## SnO2 (tin dioxide), two-dimensional crystal
PBEsol results
mean electron mass: 0.35 m_e

## InTaSe2 (P-6m2, no. 187)
r2SCAN results
reflectance (450 nm): 45 %
reflectance (550 nm): 34 %
reflectance (633 nm): 33 %
reflectance (650 nm): 34 %

## La2Zn5Ga3 (Ibam, no. 72)
r2SCAN with the coupling to phonons results
Sommerfeld coefficient γ in r2SCAN: 9.77 mJ/(mol K²)

## zircon-type ScVO4 (I41/amd)
r2SCAN results
compliances at 0 K (S11 + S12): 3.63 1/TPa
compliances at 0 K (S13): -1.30 1/TPa
compliances at 0 K (S33): 4.22 1/TPa

## Cu2MnInS4 (I-42m, no. 121)
r2SCAN results
remark: metallic, and in good metals electrons carry most of the heat
bulk over shear modulus: 3.49
longitudinal sound speed: 4.76 km/s
transverse sound speed: 2.17 km/s
mean sound speed: 2.44 km/s
Debye temperature: 267 K
minimum lattice thermal conductivity: 0.68 W/(m K)

## Ba2HfTiO6 (Fm-3m, no. 225)
r2SCAN results
r2SCAN gap without the coupling: 2.90 eV
measured: BaHf0.5Ti0.5O3 (alloy, amorphous): optical gap 4.6 eV (film, direct allowed transition fit, spectroscopic ellipsometry)

## Hf2Ni2GaBi (I-42d, no. 122), mobile holes (h⁺)
HSE06+SOC results
Seebeck coefficient at 900 K (doping 1e+18 per cm³): -84 μV/K
Seebeck coefficient at 900 K (doping 1e+19 per cm³): 55 μV/K
Seebeck coefficient at 900 K (doping 1e+20 per cm³): 301 μV/K
Seebeck coefficient at 900 K (doping 1e+21 per cm³): 138 μV/K

## K2Sr2TeO6 (C2/m, no. 12)
r2SCAN+SOC results
valence spin splitting: 0.00 meV
valence spin splitting coefficient α: 0.00 eV Å
conduction spin splitting: 0.00 meV
conduction spin splitting coefficient α: 0.00 eV Å

## F (fluorine) (C2/m, no. 12)
HSE06+D3 results
volume: 16 Å³/atom

## Ni2GeS4 (I-42m, no. 121)
PBEsol results
energy of formation: -0.3 eV/atom

## UOs2Si2 (I4/mmm, no. 139)
r2SCAN results
rms displacement at 298 K (U, c): 0.069 Å
rms displacement at 298 K (U, perpendicular to c): 0.064 Å
rms displacement at 298 K (Os, c): 0.066 Å
rms displacement at 298 K (Os, perpendicular to c): 0.050 Å
rms displacement at 298 K (Si, c): 0.063 Å
rms displacement at 298 K (Si, perpendicular to c): 0.062 Å

## Ba3Nb2MoO9 (P-3m1, no. 164)
r2SCAN+U results
states at the Fermi level per eV per atom of its element (Ba 5d): 0.033
states at the Fermi level per eV per atom of its element (Nb 4d): 0.79
states at the Fermi level per eV per atom of its element (Mo 4d): 0.17
states at the Fermi level per eV per atom of its element (O 2p): 0.037

## CaIn2Sn (P4/mmm, no. 123)
HSE06 results
computed band gap: 0.0 eV

## C4N5S3 (P-1), at 3 GPa
HSE06+D3(BJ) results
computed band gap: 0.0 eV

## amorphous Si70Al24B6 oxynitride with 68% N
r2SCAN+rVV10 results
remark: a learned potential made the glass
harmonic heat capacity (100 K): 0.187 J/(g K)
harmonic heat capacity (150 K): 0.344 J/(g K)
harmonic heat capacity (200 K): 0.488 J/(g K)
harmonic heat capacity (250 K): 0.613 J/(g K)
harmonic heat capacity (300 K): 0.719 J/(g K)
harmonic heat capacity (400 K): 0.877 J/(g K)

## ScB4N5 (I-4m2, no. 119), on the lattice of AlB4N5
SevenNet-l3i5 (machine-learned potential) results
remark: without LO-TO splitting
top optical phonon: 1140 cm-1